DFT results

trigonal ordered Rb$_{0.5}$Cs$_{2.5}$P (P3m1)
functional: DFT-PBEsol
elastic stiffness coefficient c$_{33}$: 30.62 GPa
elastic stiffness coefficient c$_{44}$: 3.46 GPa
Poisson's ratio (Voigt–Reuss–Hill average): 0.396

BaWF7 (P21/c)
functional: r²SCAN+U
shear modulus: 9.9 GPa
elastic modulus (E): 26.1 GPa
Poisson's ratio: 0.32
crystallographic density D$_{x}$: 5.45 g/cm³
bulk modulus: 24.0 GPa
A$_{U}$: 0.63

Ga2AlSb3 (I-4m2), Si on Al's site, in the growth that favours it most
functional: r²SCAN+rVV10 with HSE06 band edges
formation energy for E$_{F}$ in the middle of the band gap: 0.83 eV

monoclinic PtNa$_{2}$S$_{3}$ (C2/m)
functional: DFT-r2SCAN
effective mass m$_{n}$* for electrons 9° away from [101]: 0.56 m0
electron effective mass along [010]: 1.2 m0
effective mass m$_{n}$* for electrons 13° away from [10$\bar{1}$]: 2.3 m0

P63/mmc NiSb(10-10) on P63/mmc Co(10-10)
functional: r²SCAN+rVV10
interface separation energy: 2.76 J/m2
shortest distance across the interface: 2.54 Å
contact potential difference (CPD): -0.110 eV

trigonal Sn$_{2}$TiSc$_{3}$N$_{2}$ (P3m1)
functional: DFT-HSE06
DOS near E$_{F}$ (about ±0.2 eV): 0.313 states/eV per atom

KMnTc2O8 (P-3m1)
functional: DFT-r2SCAN
density of states at the Fermi level: 0.42 per eV per atom

rhombohedral TbSm$_{3}$K$_{4}$Te$_{8}$ (R$\bar{3}$m)
functional: r²SCAN+rVV10
mean atomic volume: 35.8 Å³ per atom

tetragonal In$_{3}$AgSc$_{4}$ (P4/mmm)
functional: DFT-r2SCAN
CIELAB lightness: 76
colour parameter a*: -1
yellowness (b*): 0.00
C* (CIELAB color): 1

olivine Fe$_{2}$SiS$_{4}$
functional: DFT-r2SCAN
shear modulus: 34 GPa
elastic modulus (E): 89 GPa

orthorhombic Pt$_{3}$Rh$_{3}$Fe$_{2}$ (Pmmm)
functional: DFT-r2SCAN
iron electric field gradient (V$_{zz}$): 0.81 ×10²¹ V/m²
EFG asymmetry (Fe): 0.77

P-3m1 TiS2(0001) on P42/mnm SnO2(101)
functional: r²SCAN+rVV10
interface separation energy: 0.400 J/m2
shortest distance across the interface: 2.89 Å
interfacial dipole shift: -0.511 eV

monoclinic W$_{2}$InTlO$_{8}$ (C2/c)
functional: DFT-r2SCAN
number of electrons in occupied 5p states per In atom: 0.7
In 5p-band center vs. VBM (occupied states): -4.49 eV
number of electrons in occupied 5d states per W atom: 3.1
W 5d-band center vs. VBM (occupied states): -4.66 eV
number of electrons in occupied 2p states per O atom: 4.8
O 2p-band center vs. VBM (occupied states): -3.01 eV

tetragonal Rh$_{2}$VTi$_{3}$ (P4/mmm)
functional: DFT-r2SCAN
elastic constant C$_{11}$: 234 GPa
elastic constant C$_{12}$: 160 GPa
elastic constant C$_{13}$: 123 GPa
elastic constant C$_{33}$: 292 GPa
elastic constant C$_{44}$: 68.5 GPa
elastic constant C$_{66}$: 71.7 GPa

tetragonal Rh$_{3}$CrLa$_{2}$As$_{4}$ (P$\bar{4}$m2)
functional: DFT-r2SCAN
elastic constant C$_{11}$: 182 GPa
elastic constant C$_{12}$: 86.2 GPa
elastic constant C$_{13}$: 97.1 GPa
elastic constant C$_{33}$: 182 GPa
elastic constant C$_{44}$: 62.9 GPa
elastic constant C$_{66}$: 45.4 GPa

tetragonal InBi$_{2}$O$_{4}$Br (P4/mmm)
functional: DFT-r2SCAN
mean atoms-in-molecules (AIM) basin volume for Bi: 20.1 Å³
mean atoms-in-molecules (AIM) basin volume for In: 11.8 Å³
mean atoms-in-molecules (AIM) basin volume for O: 12.7 Å³
mean atoms-in-molecules (AIM) basin volume for Br: 32.4 Å³